Simulation summary

Task: estimate the SevenNet-l3i5 (machine-learned potential) result for LaLuO3 in P63/mmc.
Answer: unit cell volume 162.1 Å³ and number of formula units Z 2

Q: What does SevenNet-0 (machine-learned potential) give for LaCr2Si2C in P4/mmm?
A: The unit cell volume (Z = 1) is 88.03 Å³.

Task: estimate the DFT (PBEsol) result for Nb₃MoAl₄ intermetallic in No. 25.
Answer: unit cell volume (Z = 1) 131.9 Å³

Task: estimate the r2SCAN meta-GGA result for NaCaBN2 in I-4m2.
Answer: unit cell volume (Z = 2) 176.0 Å³

Task: estimate the DFT (PBE) result for hexagonal Pd₂Ge.
Answer: unit cell volume 138.7 Å³, number of formula units Z 3 and volume per atom 15.41 Å³

Q: What does DFT (PBEsol) give for Ca₂Au₃Zn₆ intermetallic in No. 189?
A: The unit cell volume (Z = 1) is 206.9 Å³ and the volume per atom is 18.81 Å³.

Q: What does DFT-LDA give for CuAu-type MgIn?
A: The unit cell volume (Z = 1) is 44.70 Å³ and the volume per atom is 22.35 Å³.

Task: estimate the r2SCAN meta-GGA result for monoclinic AlNbO₄ in No. 12.
Answer: unit cell volume 282.2 Å³ and number of atoms in the cell 24

Q: What does optB86b-vdW give for PbCl2-type ThS₂?
A: The unit cell volume (12 atoms) is 266.4 Å³ and the volume per atom is 22.20 Å³.

Q: What does r2SCAN+SOC give for potassium vanadium selenide (K₃VSe₄) in No. 217?
A: The unit cell volume is 500.4 Å³ and the number of atoms in the cell is 16.

Q: What does r2SCAN+rVV10 give for NbBr4 in C2/m?
A: The unit cell volume is 574.0 Å³, the number of formula units Z is 4 and the volume per atom is 28.70 Å³.

Q: What does MACE-MPA-0 (machine-learned potential) give for MgTaZn₂ intermetallic in No. 225?
A: The unit cell volume (16 atoms) is 254.6 Å³ and the volume per atom is 15.91 Å³.

Task: estimate the PET-MAD-S 1.6 (machine-learned potential) result for magnesium cadmium zinc selenide (Mg₃CdZn₂Se₆) in No. 8.
Answer: unit cell volume 612.2 Å³ and number of formula units Z 2

Task: estimate the r2SCAN+SOC result for Au₃Cu₅ intermetallic in No. 65.
Answer: unit cell volume 220.0 Å³ and number of atoms in the cell 16

Q: What does LDA+U give for barium lanthanum selenide (BaLa₂Se₃) in No. 164?
A: The unit cell volume (Z = 1) is 172.6 Å³ and the volume per atom is 28.77 Å³.

Task: estimate the r2SCAN meta-GGA result for Ca₃Ag₆Sn₅ intermetallic in No. 71.
Answer: unit cell volume (Z = 2) 649.0 Å³ and volume per atom 23.18 Å³

Q: What does SevenNet-l3i5 (machine-learned potential) give for lead cadmium tin telluride (Pb₂CdSnTe₄) in No. 166?
A: The unit cell volume (hexagonal axes, 24 atoms) is 792.6 Å³ and the volume per atom is 33.02 Å³.

Q: What does r2SCAN meta-GGA give for platinum palladium germanide (PtPd₃Ge₄) in No. 6?
A: The unit cell volume is 129.8 Å³ and the number of atoms in the cell is 8.

Q: What does rigid-ion Morse (force field) give for alpha-cristobalite SiO2 in P41212?
A: The unit cell volume (12 atoms) is 159.4 Å³.

Q: What does DFT-LDA give for lithium calcium scandium fluoride (LiCaScF₆) in No. 143?
A: The unit cell volume (9 atoms) is 89.64 Å³.

Q: What does PET-OMAD-S (machine-learned potential) give for Ir2PbGe in Pmc21?
A: The unit cell volume (Z = 2) is 144.6 Å³.

Task: estimate the r2SCAN+rVV10 result for CsYAuTe3 in Cmcm.
Answer: unit cell volume (Z = 4) 833.3 Å³ and volume per atom 34.72 Å³

Task: estimate the mBEEF result for potassium aluminum molybdenum oxide (KAlMo₂O₈) in No. 164.
Answer: unit cell volume (12 atoms) 192.0 Å³

Q: What does DFT (PBEsol) give for niobium silicide (Nb₂Si) in No. 164?
A: The unit cell volume (Z = 1) is 51.68 Å³.